Task: estimate the DFT (r2SCAN) result for ε-VO(PO4) (Cc, monoclinic) (remark: signs depend on the cell's orientation).
Answer: 23 component of the linear electro-optic tensor r 1.27 pm/V, 13 component of the linear electro-optic tensor r 0.99 pm/V, 21 component of the linear electro-optic tensor r -0.58 pm/V and 53 component of the linear electro-optic tensor r -0.25 pm/V

Q: What does DFT (r2SCAN) give for tetragonal LaAgGa3 (I4mm, tetragonal)?
A: The energy width ΔE of the hyperbolic window is 0.00 eV and the average interband ε₂ between 800 and 2500 nm is 46.

Task: estimate the optB86b-vdW result for tetragonal HfAu (P4/nmm, tetragonal).
Answer: a-axis lattice constant 3.481 Å and unit-cell edge length c 6.311 Å
In the lab, it shows a = 3.46 Å (TiCu type (B11)).

Task: estimate the DFT (r2SCAN) result for orthorhombic MnIrP (Pnma, orthorhombic).
Answer: ρλ along the worst axis 25.3 ×10⁻¹⁶ Ω m² and spin polarization of the current 40 %

Q: What does PET-OMat-S (machine-learned potential) give for triclinic PdPt3Si4 (P-1, triclinic)?
A: The S-wave velocity of the polycrystalline material is 2.412 km s⁻¹ and the Debye temperature from elastic constants is 324.7 K.

Q: What does DFT (r2SCAN) give for rhombohedral MgZn4S4Se (R3m, rhombohedral)?
A: The atomic volume is 20.8 Å³ per atom.

Q: What does r²SCAN+rVV10 give for orthorhombic PdTe2Se4 (Cmmm, orthorhombic)?
A: The average Bader volume of Pd is 16.6 Å^3, the average Bader volume of Te is 27.3 Å^3 and the average Bader volume of Se is 28.1 Å^3.

Q: What does BEEF-vdW, with its ensemble's spread give for cubic Ru2TiGe (Fm-3m, cubic)?
A: The formation energy per atom is -0.69 eV per atom.

Q: What does DFT (r2SCAN) give for tetragonal Na4HgIn3 (P-4m2, tetragonal)?
A: The density ρ is 5.53 g/cc, the energy relative to competing phases is 2 meV atom⁻¹, the cohesive energy is 1.76 eV per atom and the total DOS at the Fermi energy is 0.23 per eV per atom.

Q: What does r²SCAN+rVV10 give for MoOBr2I2 (C2/m) (+1.5% biaxial strain in the (001) plane, other dimensions held)?
A: The minimum optical phonon frequency ω_min at the Γ point (imaginary modes negative) is -184.6 cm^-1.

Task: estimate the DFT-PBEsol result for trigonal TaMo2SiC4 (P3m1, trigonal) (remark: doubtful: two programs disagree under PBEsol).
Answer: second-order elastic constant C12 226.6 GPa

Q: What does hybrid DFT (HSE06) give for Na3Ac2PuSe6 (C2/m)?
A: The calculated lowest direct bandgap is 2.88 eV.

Task: estimate the PBE0 result for Al on Sc's site next to N on O's site in cubic Sc2O3 (Ia-3) (remark: Al_Sc–N_O(+5) can rearrange into a lower defect; the host may rearrange around Al_Sc–N_O(+5)).
Answer: E_bind (positive if bound) for Al_Sc[+] + N_O[4+] -> (Al_Sc-N_O)[5+] 0.63 eV

Task: estimate the r²SCAN+U+rVV10 result for rhombohedral Na3Li3CoBr8 (R-3m, rhombohedral).
Answer: net magnetic moment μ 0.00 Bohr magnetons per atom

Task: estimate the DFT (LDA) result for the neutral V_Se defect in orthorhombic Zn3SSeTe (Imm2, orthorhombic) (30-atom cell).
Answer: calculated largest energy gap near the Fermi level 1.154 eV and calculated HOMO-LUMO energy gap ΔEHL 1.154 eV

Task: estimate the optB88-vdW result for cubic Zr3Cu (Pm-3m, cubic).
Answer: density of electronic states g(E) within roughly 0.2 eV on either side of the Fermi level 1.248 states/eV per atom and average band velocity magnitude at EF 2.940 10⁵ m/s

Q: What does DFT (r2SCAN) give for CdMo6S8 (R-3)?
A: The average Bader volume of Cd is 19.3 Å^3, the average Bader volume of Mo is 13.2 Å^3 and the average Bader volume of S is 22.4 Å^3.

Task: estimate the DFT (r2SCAN) result for tetragonal WMnCo2 (P4/mmm, tetragonal).
Answer: abs(m_spin) on Mn (SOC) 3.57 Bohr magnetons, abs(m_spin) on Co (SOC) 1.59 Bohr magnetons and total spin magnetic moment with spin-orbit coupling 6.72 μB per formula unit

Q: What does DFT (r2SCAN) give for cubic Sr3Ni4Sn4 (I-43m, cubic)?
A: The optical absorption per unit volume of a small spherical particle in water between 400 and 700 nm is 19 μm²/μm³ and the optical absorption per unit volume of a small spherical particle in water between 700 and 1350 nm is 5.2 μm²/μm³.

Q: What does DFT (r2SCAN) give for tetragonal SrSeO4 (I41/a, tetragonal)?
A: The oxygen electric field gradient (Vzz) is 17.7 ×10²¹ V/m², the ηQ(O) is 0.10, the absolute value of eQV_zz/h at the oxygen nucleus is 10.9 MHz and the highest-frequency O NQR line is 3.28 MHz.

Task: estimate the DFT (r2SCAN) result for cubic ordered PtIn1.5Ga0.5 (Pn-3m, cubic).
Answer: formation energy per atom -0.57 eV per atom

Q: What does DFT (r2SCAN) give for tetragonal BaIn3Al (I4mm, tetragonal) (remark: metallic, and in good metals electrons carry most of the heat)?
A: The electronic thermal conductivity from the Wiedemann–Franz law at 300 K is 35 W/(m K), the bulk/shear modulus ratio is 1.79, the longitudinal sound velocity is 3.59 km s⁻¹, the transverse speed of sound is 2.03 km s⁻¹, the Debye-averaged speed of sound is 2.26 km s⁻¹, the Debye temperature is 221 K and the minimum lattice thermal conductivity κ_min is 0.46 W/(m K).

Task: estimate the hybrid DFT (HSE06) result for tetragonal Ba3Y2O5F2 (I4/mmm, tetragonal).
Answer: calculated lowest direct bandgap 5.22 eV and calculated band gap including spin-orbit coupling 5.17 eV

Task: estimate the r²SCAN+rVV10 result for hafnium lanthanum tantalum oxide glass (Hf0.46La0.39Ta0.15O1.88) (remark: a learned potential made the glass; this method failed its lab check; its conductivities tend to be low).
Answer: Allen-Feldman thermal conductivity at 600 K 0.852 W/(m K)

Q: What does DFT (r2SCAN) give for tetragonal ZrMnCo2Ir2Al2 (P-4m2, tetragonal)?
A: The net magnetic moment μ is 0.63 Bohr magnetons per atom.

Task: estimate the DFT (r2SCAN) result for cubic Cu4Al (P213, cubic).
Answer: density ρ 7.66 g/cc, energy relative to competing phases 39 meV atom⁻¹, cohesive energy 3.96 eV per atom and total DOS at the Fermi energy 0.26 per eV per atom

Task: estimate the DFT (r2SCAN) result for the (0 0 1) facet of orthorhombic PN2H (P212121, orthorhombic) (outermost layer H, subsurface N and P).
Answer: Δz of surface H (positive away from the slab center) 0.60 Å

Q: What does r²SCAN+rVV10 with HSE06 band edges give for a SrO2(001)/orthorhombic BaTiO3(100) junction?
A: The valence band discontinuity ΔEv (positive if higher in SrO2) is 0.811 eV and the conduction band discontinuity ΔEc (positive if higher in SrO2) is 2.00 eV.

Q: What does hybrid DFT (HSE06) give for Pb3CdSnS5 (R3m) (-1% uniaxial strain along [0001])?
A: The minimum optical phonon frequency ω_min at the Γ point (imaginary modes negative) is 23.76 cm^-1.

Q: What does r²SCAN+rVV10 give for triclinic C13H10BrN3O2 (P-1, triclinic)?
A: The electron density-of-states effective mass is 7.3 mₑ, the CB effective density of states at 300 K is 5e+20 cm⁻³, the energy difference between the first and second conduction bands is 0.02 eV, the mh is 8.2 mₑ, the valence band DOS mass is 7.7 mₑ and the Nv at 300 K is 5.3e+20 cm⁻³.

Q: What does DFT (r2SCAN) give for CdMn2O4 (Imma)?
A: The atomic volume is 11.8 Å³ per atom.

Task: estimate the r²SCAN+rVV10 result for (NH4)4(CO3)(HCO3)2·H2O (Fmm2).
Answer: energy above the ground-state hull 0.0 meV atom⁻¹, cohesive energy 4.09 eV per atom and density ρ 1.58 g/cc